Ir2Co (C2/m) was studied in r2SCAN meta-GGA (remark: doubtful: two programs disagree under PBEsol; other calculations of this phase find no net moment), where its total magnetic moment equals 2.46 μB per formula unit. Within DFT (PBE), PrNi5 (P6/mmm) (remark: 4f moments left out) is found to have a total spin moment of 1.52 μB/formula unit. Within r2SCAN meta-GGA, MgInVCl6 (P312) (remark: another spin order may be lower) is found to have a total spin moment per formula unit of 2.00 μB. corundum-type Mg4Ta2O9 was studied in HSE06 hybrid DFT, where its total spin moment equals 0.00 μB/formula unit. Within r2SCAN meta-GGA, Na2TlIn3 (R-3m) is found to have a total magnetic moment of 0.00 μB per formula unit. Sr3NiO4 (Pm-3m) was studied in r²SCAN+rVV10 (remark: not the ground state), where its total spin moment per formula unit equals 2.0 μB. Within r2SCAN meta-GGA, Th3AsN3 (R3m) is found to have a magnetic moment of 0.00 μB per formula unit. Within PBE+U, Ca2HfCrO6 (Pm) (remark: another spin order may be lower) is found to have a net magnetic moment of 2.0 μB per formula unit. Within r2SCAN meta-GGA, LaBi3S6 (P21/m) is found to have a total spin moment per formula unit of 0.00 μB. MnPF (P-1) was studied in r2SCAN meta-GGA, where its net magnetisation equals 0.00 μB per formula unit. IrRhCo2 (R-3m) was studied in DFT (PBEsol) (remark: doubtful; another spin order may be lower), where its total spin moment equals 3.43 μB/formula unit. inverse trirutile V2WO6 was studied in r²SCAN+U, where its total magnetic moment equals 0.00 μB per formula unit. Within vdW-DF3-opt2, CaCu5-type LaNi5 (P6/mmm) is found to have a magnetic moment of 1.34 μB per formula unit. KMgMnF6 (Imma) was studied in PBE+U, where its net magnetisation equals 0.00 μB per formula unit. FeMoO4Br (P4/nmm) was studied in r²SCAN+U, where its net magnetic moment equals 0.00 μB per formula unit. In4TeSe5 (P1) was studied in r2SCAN meta-GGA, where its net magnetic moment equals 0.00 μB per formula unit. Within r2SCAN meta-GGA, Ba3CrO5 (I4/mcm) is found to have a net moment per formula unit of 0.00 μB. Within DFT (PBEsol), SrCaRu2O6 (I-42m) (remark: another spin order may be lower) is found to have a magnetic moment per formula unit of 3.13 μB. Ba2SrAg (Cmcm) was studied in r2SCAN meta-GGA, where its total magnetic moment per formula unit equals 0.43 μB. Pd4Ag7Au (P1) was studied in r²SCAN+rVV10, where its total spin moment equals 0.00 μB/formula unit. Within r²SCAN+U, Zn2CoMnO4 (Pm) (remark: the magnetic order is undecided) is found to have a net magnetic moment of 2.0 μB per formula unit. IBrCl2 (P-1) was studied in r²SCAN+D4, where its total spin moment equals 0.00 μB per formula unit. VSe2 (vanadium(IV) selenide) (P-3m1) was studied in PBE+D3(BJ) (remark: doubtful), where its net magnetic moment equals 0.34 μB per formula unit. Within DFT-LDA, CrVHfN3 (P3m1) (remark: another spin order may be lower) is found to have a net magnetic moment of 2.08 μB/formula unit. SrEuCd2Pb2 (P3m1) was studied in r2SCAN meta-GGA, where its net magnetisation equals 0.00 μB per formula unit. Within HSE06 hybrid DFT, Ca5Si2N6 (C2/c) is found to have a total magnetic moment per formula unit of 0.00 μB. CoAg2 (P-3m1) was studied in PBE+D2 (remark: not the ground state), where its magnetic moment equals 1.71 μB per formula unit. Fe2P-type MnFeP was studied in DFT (PBE), where its magnetic moment equals 4.13 μB per formula unit. Within r2SCAN meta-GGA, BaSc3O5 (Cmcm) is found to have a net moment of 0.00 μB/formula unit. FeGaAl (I4mm) was studied in r2SCAN meta-GGA, where its total magnetic moment equals 0.00 μB per formula unit. Nb2Si (I4/mcm) was studied in r2SCAN meta-GGA, where its total spin moment equals 0.00 μB per formula unit. Within r²SCAN+rVV10, AuTaF8 (P-1) is found to have a total magnetic moment per formula unit of 0.00 μB.